Simulation summary

| Crystal | Space group | Theory | Spin Hall conductivity in HSE06 [ħ/e S/cm] | Spin Hall conductivity in HSE06 with the spin along its own flow [ħ/e S/cm] |
|---|---|---|---|---|
| C14 HfAl2 | P6_3/mmc | HSE06, intrinsic part, bands filled at 300 K | -1001 | 71 |